Calculations on Cs2LaPu3O12 [C2/m] with r²SCAN+U yield a Cs 5p PDOS per atom integrated over occupied states of 5.9, a centre of gravity of the occupied Cs 5p states with respect to the top of the valence band of -6.82 eV, a La 5d PDOS per atom integrated over occupied states of 1.0, a centre of gravity of the occupied La 5d states with respect to the top of the valence band of -2.97 eV, a La 4f PDOS per atom integrated over occupied states of 0.2 and a centre of gravity of the occupied La 4f states with respect to the top of the valence band of -1.78 eV.

With r²SCAN+rVV10, we obtain for CsI<sub>4</sub>LiSr [P2<sub>1</sub>/m] a Cs 5p PDOS per atom integrated over occupied states of 6.0, a centre of gravity of the occupied Cs 5p states with respect to the top of the valence band of -7.45 eV, an I 5p PDOS per atom integrated over occupied states of 5.7 and a centre of gravity of the occupied I 5p states with respect to the top of the valence band of -1.23 eV.

With r2SCAN meta-GGA, we obtain for LaYZnAl [F-43m] a Zn 3d PDOS per atom integrated over occupied states of 10, a mean energy of the filled zinc 3d states measured from the Fermi level of -7.15 eV, an Al 3p PDOS per atom integrated over occupied states of 2.5 and a mean energy of the filled aluminum 3p states measured from the Fermi level of -1.50 eV.

With r²SCAN+U, we obtain for SrLaMn2O6 [I-42m] a La 5d PDOS per atom integrated over occupied states of 1.1, a mean energy of the filled lanthanum 5d states measured from the Fermi level of -3.86 eV, a La 4f PDOS per atom integrated over occupied states of 0.2, a mean energy of the filled lanthanum 4f states measured from the Fermi level of -2.92 eV, a Mn 3d PDOS per atom integrated over occupied states of 4.8 and a mean energy of the filled manganese 3d states measured from the Fermi level of -4.48 eV.

Calculations on CrMo<sub>14</sub>Nb [P4/mmm] with r2SCAN meta-GGA yield a Nb 4d PDOS per atom integrated over occupied states of 4.2, a mean energy of the filled niobium 4d states measured from the Fermi level of -2.70 eV, a Mo 4d PDOS per atom integrated over occupied states of 5.1, a mean energy of the filled molybdenum 4d states measured from the Fermi level of -2.88 eV, a Cr 3d PDOS per atom integrated over occupied states of 5.1 and a mean energy of the filled chromium 3d states measured from the Fermi level of -2.07 eV.

With r²SCAN+rVV10, we obtain for BiI<sub>6</sub>KTl<sub>2</sub> [R3] a K 3p PDOS per atom integrated over occupied states of 6.0, a centre of gravity of the occupied K 3p states with respect to the top of the valence band of -13.03 eV, a Tl 6s PDOS per atom integrated over occupied states of 2.0, a centre of gravity of the occupied Tl 6s states with respect to the top of the valence band of -3.79 eV, a Tl 6p PDOS per atom integrated over occupied states of 0.9 and a Bi 6s PDOS per atom integrated over occupied states of 2.0.

With r²SCAN+U, we obtain for CaCl<sub>6</sub>RbU [P-31c] a Rb 4p PDOS per atom integrated over occupied states of 6.0, a centre of gravity of the occupied Rb 4p states with respect to the top of the valence band of -11.33 eV, a U 6d PDOS per atom integrated over occupied states of 1.6, a U 5f PDOS per atom integrated over occupied states of 3.2, a centre of gravity of the occupied U 5f states with respect to the top of the valence band of -0.07 eV and a Cl 3p PDOS per atom integrated over occupied states of 5.6.

Calculations on distrontium rhodate [I4<sub>1</sub>/acd] with r2SCAN meta-GGA yield a Rh 4d PDOS per atom integrated over occupied states of 7.0, a mean energy of the filled rhodium 4d states measured from the Fermi level of -3.51 eV, an O 2p PDOS per atom integrated over occupied states of 5.1 and a mean energy of the filled oxygen 2p states measured from the Fermi level of -3.01 eV.

With r²SCAN+rVV10, we obtain for C<sub>19</sub>H<sub>12</sub>F<sub>5</sub>NO<sub>2</sub>S [P-1] a C 2p PDOS per atom integrated over occupied states of 2.7, a centre of gravity of the occupied C 2p states with respect to the top of the valence band of -5.12 eV, a H 1s PDOS per atom integrated over occupied states of 0.7, a centre of gravity of the occupied H 1s states with respect to the top of the valence band of -5.77 eV, an O 2p PDOS per atom integrated over occupied states of 4.8 and a centre of gravity of the occupied O 2p states with respect to the top of the valence band of -3.86 eV.

With r2SCAN meta-GGA, we obtain for CdF<sub>8</sub>Tl<sub>2</sub> [C2/m] a Tl 6s PDOS per atom integrated over occupied states of 0.6, a centre of gravity of the occupied Tl 6s states with respect to the top of the valence band of -4.83 eV, a Tl 6p PDOS per atom integrated over occupied states of 0.5, a centre of gravity of the occupied Tl 6p states with respect to the top of the valence band of -2.58 eV, a Cd 4d PDOS per atom integrated over occupied states of 9.9 and a centre of gravity of the occupied Cd 4d states with respect to the top of the valence band of -4.58 eV.

With r²SCAN+rVV10, we obtain for Bi<sub>2</sub>CeCs<sub>2</sub>Se<sub>6</sub> [C2/m] a Cs 5p PDOS per atom integrated over occupied states of 6.0, a centre of gravity of the occupied Cs 5p states with respect to the top of the valence band of -8.18 eV, a Ce 5d PDOS per atom integrated over occupied states of 2.1, a Ce 4f PDOS per atom integrated over occupied states of 1.0, a centre of gravity of the occupied Ce 4f states with respect to the top of the valence band of -0.69 eV and a Bi 6s PDOS per atom integrated over occupied states of 2.0.

Calculations on Ba<sub>2</sub>BiSe<sub>4</sub> [Pbam] with r²SCAN+rVV10 yield a Ba 5p PDOS per atom integrated over occupied states of 6.0, a mean energy of the filled barium 5p states measured from the Fermi level of -12.13 eV, a Bi 6s PDOS per atom integrated over occupied states of 1.9, a mean energy of the filled bismuth 6s states measured from the Fermi level of -10.31 eV, a Bi 6p PDOS per atom integrated over occupied states of 2.3 and a Se 4p PDOS per atom integrated over occupied states of 5.0.

With r2SCAN meta-GGA, we obtain for Ag<sub>3</sub>F<sub>8</sub>Hf [Pm-3m] an Ag 4d PDOS per atom integrated over occupied states of 9.7, a mean energy of the filled silver 4d states measured from the Fermi level of -1.12 eV, a Hf 5d PDOS per atom integrated over occupied states of 1.4, a mean energy of the filled hafnium 5d states measured from the Fermi level of -5.04 eV, a F 2p PDOS per atom integrated over occupied states of 5.6 and a mean energy of the filled fluorine 2p states measured from the Fermi level of -3.84 eV.

Calculations on GaNb<sub>2</sub>Rh<sub>2</sub>Sb [I-42d] with r2SCAN meta-GGA yield a Nb 4d PDOS per atom integrated over occupied states of 4.1, a centre of gravity of the occupied Nb 4d states with respect to the top of the valence band of -2.21 eV, a Rh 4d PDOS per atom integrated over occupied states of 8.2, a centre of gravity of the occupied Rh 4d states with respect to the top of the valence band of -3.19 eV, a Ga 4s PDOS per atom integrated over occupied states of 1.2 and a centre of gravity of the occupied Ga 4s states with respect to the top of the valence band of -6.43 eV.

Calculations on AuCaSi<sub>3</sub>Sr [Fmmm] with r2SCAN meta-GGA yield an Au 5d PDOS per atom integrated over occupied states of 9.7, a mean energy of the filled gold 5d states measured from the Fermi level of -5.53 eV, a Si 3p PDOS per atom integrated over occupied states of 3.5 and a mean energy of the filled silicon 3p states measured from the Fermi level of -3.14 eV.

With r2SCAN meta-GGA, we obtain for AgAu<sub>4</sub>Pd<sub>4</sub> [I4/mmm] a Pd 4d PDOS per atom integrated over occupied states of 9.4, a mean energy of the filled palladium 4d states measured from the Fermi level of -2.02 eV, an Ag 4d PDOS per atom integrated over occupied states of 9.8, a mean energy of the filled silver 4d states measured from the Fermi level of -4.26 eV, an Au 5d PDOS per atom integrated over occupied states of 9.7 and a mean energy of the filled gold 5d states measured from the Fermi level of -4.00 eV.